Formula, Space group, Theory, Remark, Result
rhenium beryllium boride (Re₃Be₄B₄), I4/mmm, r2SCAN, -, unit cell volume (Z = 2) 190.7 Å³; volume per atom 8.670 Å³
IrCo, R-3m, r2SCAN, -, unit-cell volume (hexagonal axes) 153.4 Å³; number of atoms in the cell 12; volume per atom 12.78 Å³
chromium tin fluoride (CrSn₂F₆), P-1, r²SCAN+U+rVV10, -, volume of the conventional unit cell 138.2 Å³; number of formula units Z 1; volume per atom 15.36 Å³
TiSn2S2Se4, C2/m, rev-vdW-DF2, -, cell volume V 430.1 Å³; number of atoms in the cell 18; volume per atom 23.89 Å³
iron titanium oxide (FeTi₂O₆), P4₂/mnm, r²SCAN+U, -, unit cell volume (18 atoms) 186.8 Å³
Ca2CoFeO6, R-3, r²SCAN+U, -, unit cell volume (hexagonal axes) 317.1 Å³; number of formula units Z 3; volume per atom 10.57 Å³
Si2N2O, Cmc21, PBE, -, unit cell volume 245.6 Å³; number of atoms in the cell 20; volume per atom 12.28 Å³
ordered Sn₀.₅Ge₀.₅Te₀.₅S₁.₅, P1, r2SCAN, -, volume of the conventional unit cell 178.7 Å³; number of atoms in the cell 6; volume per atom 29.78 Å³
Sc2Sn2O7, Fd-3m, rigid-ion Morse (force field), -, volume of the conventional unit cell (Z = 8) 1071 Å³
LaNb₂Al₄ intermetallic, I4/mmm, r²SCAN+SOC, -, unit cell volume (14 atoms) 271.7 Å³; volume per atom 19.41 Å³
nickel tungsten nitride (NiWN₂), P6₃/mmc, r2SCAN, -, volume of the conventional unit cell (Z = 2) 76.08 Å³
KRb3BrCl3F4, Amm2, r2SCAN, -, unit cell volume 591.3 Å³; number of formula units Z 2
bismuth molybdenum nitride (BiMoN₃), Ama2, SevenNet-l3i5 (machine-learned potential), -, volume of the conventional unit cell 325.2 Å³; number of atoms in the cell 20
Hf₃O₈Si, R-3, MACE-MPA-0 (machine-learned potential), doubtful, "volume of the conventional unit cell (hexagonal axes, 36 atoms) 373.9 Å³"
Ga2AlPAs2, Cm, PBEsol, -, volume of the conventional unit cell (12 atoms) 262.1 Å³
lutetium zinc selenide (Lu₂ZnSe₄), P6₃mc, r2SCAN, -, cell volume V 721.8 Å³; number of formula units Z 4
HfO₄Si, F-43m, SevenNet-0 (machine-learned potential), -, cell volume 559.7 Å³; number of formula units Z 4; volume per atom 23.32 Å³
HfKLaO₆Ti, F-43m, r2SCAN, -, volume of the conventional unit cell (40 atoms) 513.0 Å³
silver niobium sulfide (Ag₂Nb₂S₅), Pnma, r²SCAN+rVV10, -, volume of the unit cell 684.7 Å³; number of atoms in the cell 36
delta-NW, -, r2SCAN, -, unit cell volume 20.50 Å³; number of formula units Z 1
Mg2SnSiAs4, I-4, LDA, -, cell volume V (16 atoms) 396.9 Å³
RhCuAl₃ intermetallic, I4mm, PET-OMat-S (machine-learned potential), -, unit cell volume 140.8 Å³; number of formula units Z 2
GeInSbTe₃, P3m1, vdW-DF3-opt1, -, unit cell volume (Z = 1) 178.4 Å³
C₈H₁₆Cl₅NbO₂, P-1, r²SCAN+rVV10, -, unit cell volume (Z = 2) 749.4 Å³